First-principles data

r²SCAN+U predicts that CrV(BO3)2 (R-3) has a volume of the conventional unit cell (hexagonal axes) of 265.2 Å³, a number of formula units Z of 3 and a volume per atom of 8.840 Å³.
DFT-PBE predicts that TaVC2 (P-6m2) has a conventional cell volume (Z = 1) of 40.66 Å³.
DFT-PBEsol predicts that Nb6W (R-3) has a cell volume V (hexagonal axes) of 360.2 Å³ and a number of formula units Z of 3.
DFT (r2SCAN) gives Cu5AuAl2 (Pbam) a unit cell volume (Z = 2) of 206.4 Å³.
DFT-PBEsol predicts that Ca3InO (Pm-3m) has a volume of the unit cell (Z = 1) of 112.0 Å³ and a volume per atom of 22.40 Å³.
DFT-PBEsol gives BaSrAuP (F-43m) a unit cell volume (Z = 4) of 436.6 Å³ and a volume per atom of 27.29 Å³.
DFT (LDA) predicts that Al2NP (P-6m2) has a cell volume V (4 atoms) of 76.55 Å³.
r²SCAN+D4 predicts that trigonal IrTe2 has a cell volume V (3 atoms) of 73.23 Å³.
DFT (r2SCAN) predicts that Sc2HfZr5N8 (I4/mmm) has a unit-cell volume of 378.7 Å³ and a number of formula units Z of 2.
PET-OMAD-S (machine-learned potential) predicts that Y3Rh2Ag (P4/mmm) has a unit cell volume of 123.2 Å³, a number of atoms in the cell of 6 and a volume per atom of 20.54 Å³.
GFN1-xTB (tight binding) gives CuPt-ordered GaP0.5As0.5 (R3m) a volume of the conventional unit cell (hexagonal axes) of 277.9 Å³ and a number of atoms in the cell of 12.
DFT-PBE gives ordered Ta0.25Nb0.75C (P-6m2) a volume of the unit cell (8 atoms) of 105.3 Å³.
DFT-PBE predicts that Rh2S3 (R-3c) has a unit cell volume (hexagonal axes) of 495.1 Å³ and a number of atoms in the cell of 30.
DFT (LDA) predicts that O (I4/mmm) has a cell volume V of 38.27 Å³, a number of atoms in the cell of 4 and a volume per atom of 9.566 Å³.
revPBE gives ScVMo2 (P2/m) a unit cell volume (4 atoms) of 66.27 Å³.
hybrid DFT (HSE06) predicts that CsNaHfF6 (F-43m) has a cell volume V of 691.2 Å³, a number of atoms in the cell of 36 and a volume per atom of 19.20 Å³.
DFT (r2SCAN) gives Ta2NbV3N6 (P-6) a unit-cell volume of 125.9 Å³ and a number of atoms in the cell of 12.
DFT (r2SCAN) gives Lu3GeC (Cmcm) a unit cell volume of 404.8 Å³ and a number of formula units Z of 4.
PET-OMAD-S (machine-learned potential) predicts that In4Ga2P3Sb3 (P3m1) has a cell volume V (Z = 1) of 333.7 Å³.
HSEsol gives Er3Al5O12 (Ia-3d) a volume of the conventional unit cell (Z = 8) of 1662 Å³.
MACE-MPA-0 (machine-learned potential) predicts that TiPt5 (Cmmm) has a unit cell volume of 185.2 Å³, a number of formula units Z of 2 and a volume per atom of 15.43 Å³.
DFT (r2SCAN) predicts that RaSr2Se3 (P-3m1) has a volume of the conventional unit cell of 202.6 Å³ and a number of atoms in the cell of 6.
DFT-PBEsol gives MnFePtNi (R3m) (remark: not the ground state) a cell volume V (hexagonal axes, Z = 3) of 152.4 Å³.
DFT (r2SCAN) predicts that MnCoZn (I4mm) has a unit cell volume (Z = 2) of 75.12 Å³ and a volume per atom of 12.52 Å³.
DFT-PBEsol gives anatase TiO2 (I41/amd) a cell volume V of 135.4 Å³ and a number of formula units Z of 4.
AM05 predicts that NiCu3 (I4/mmm) has a unit-cell volume (Z = 2) of 87.44 Å³ and a volume per atom of 10.93 Å³.
PET-OMat-S (machine-learned potential) predicts that Ga2Te5 (I4/m) has a volume of the conventional unit cell (14 atoms) of 474.3 Å³.
DFT-PBE predicts that Heusler Co2FeSn (Fm-3m) has a volume of the conventional unit cell of 215.7 Å³, a number of formula units Z of 4 and a volume per atom of 13.48 Å³.
DFT (r2SCAN) predicts that K2HfO3 (Cmcm) has a unit cell volume (24 atoms) of 424.8 Å³ and a volume per atom of 17.70 Å³.
DFT-PBE predicts that Ga2AlAs2Sb (P3m1) has a cell volume V of 154.7 Å³, a number of formula units Z of 1 and a volume per atom of 25.79 Å³.
MACE-MPA-0 (machine-learned potential) predicts that SrIrCoB2 (I-4m2) has a cell volume of 154.2 Å³ and a number of atoms in the cell of 10.
DFT (r2SCAN) predicts that Ti6CuSe2 (P-62m) has a unit-cell volume of 141.7 Å³ and a number of formula units Z of 1.